Compound  Space group  Method  Result
RbLi5Bi2  P3m1  PBEsol  unit cell volume 213.6 Å³; number of atoms in the cell 8
Ba2ZrHfO6  P4/mmm  HSE06  unit cell volume 146.4 Å³; number of formula units Z 1
tetragonal GaZn<sub>2</sub>Co<sub>5</sub>B<sub>2</sub>  P4/mbm, No. 127  r²SCAN  unit cell volume 202.0 Å³; number of formula units Z 2; volume per atom 10.10 Å³
monoclinic Co<sub>5</sub>La<sub>12</sub>S  C2/m, No. 12  r²SCAN+rVV10  unit cell volume (36 atoms) 1079 Å³
rock-salt BaS  Fm-3m  MACE-MPA-0 (machine-learned potential)  unit cell volume 270.0 Å³; number of formula units Z 4; volume per atom 33.75 Å³
monoclinic Y<sub>4</sub>CNS<sub>2</sub>  P2/m, No. 10  r²SCAN+D3(BJ)  unit cell volume 144.7 Å³; number of formula units Z 1
LaPt3Ga4  P4/mmm  r²SCAN  unit cell volume (8 atoms) 151.4 Å³
trigonal ScInNa<sub>2</sub>S<sub>4</sub>  P-3m1, No. 164  r²SCAN-L  unit cell volume 164.8 Å³; number of formula units Z 1
orthorhombic PbNi<sub>2</sub>As  Pnma, No. 62  PBE  unit cell volume 265.6 Å³; number of formula units Z 4
CsCl-type rhodium aluminide  -  PBE  unit cell volume (2 atoms) 27.03 Å³
orthorhombic LiSiB  Pnma, No. 62  r²SCAN  unit cell volume (Z = 4) 127.2 Å³
orthorhombic arsenic trifluoride (AsF<sub>3</sub>)  Pna2<sub>1</sub>, No. 33  r²SCAN+D4  unit cell volume 248.0 Å³; number of atoms in the cell 16; volume per atom 15.50 Å³
monoclinic YSr<sub>2</sub>SbO<sub>6</sub>  C2/m, No. 12  PBEsol  unit cell volume 279.8 Å³; number of atoms in the cell 20
tetragonal BiLaCaSrO<sub>6</sub>  P-4n2, No. 118  r²SCAN  unit cell volume 297.0 Å³; number of formula units Z 2; volume per atom 14.85 Å³
Sr(VO)2(PO4)2·4H2O  Cc  r²SCAN+U  unit cell volume 1022 Å³; number of atoms in the cell 108; volume per atom 9.460 Å³
orthorhombic SiGe  Pmma, No. 51  Tersoff (force field)  unit cell volume 85.10 Å³; number of formula units Z 2; volume per atom 21.27 Å³
monoclinic Cr<sub>2</sub>FeLi<sub>3</sub>O<sub>6</sub>  C2/m, No. 12  r²SCAN+U  unit cell volume (Z = 2) 212.6 Å³
monoclinic Zn<sub>5</sub>Cd<sub>3</sub>O<sub>8</sub>  Pm, No. 6  MACE-MPA-0+D3(BJ) (machine-learned potential)  unit cell volume 218.0 Å³; number of formula units Z 1
tetragonal CdTi<sub>2</sub>  I4/mmm, No. 139  LDA  unit cell volume (6 atoms) 102.1 Å³; volume per atom 17.02 Å³
TlCdO(OH)2F  P21  HSE06+D3  unit cell volume (16 atoms) 178.9 Å³; volume per atom 11.18 Å³
B3 zinc oxide  -  PBE  unit cell volume (8 atoms) 99.18 Å³
monoclinic VSr<sub>2</sub>Cl<sub>6</sub>  P2<sub>1</sub>/c, No. 14  r²SCAN  unit cell volume (Z = 2) 455.4 Å³
tetragonal Ru<sub>3</sub>Ta<sub>2</sub>Zr  P4/mmm, No. 123  PBEsol  unit cell volume (Z = 1) 96.32 Å³
tetragonal ZrAl<sub>2</sub>CaO<sub>6</sub>  P4/mmm, No. 123  MACE-MPA-0 (machine-learned potential)  unit cell volume (Z = 1) 100.0 Å³